DFT results

| Compound | Symmetry | Method | Calculated band gap [eV] |
|---|---|---|---|
| Ba4MnTi3B8O24 | R-3c | HSE06 hybrid DFT | 3.44 |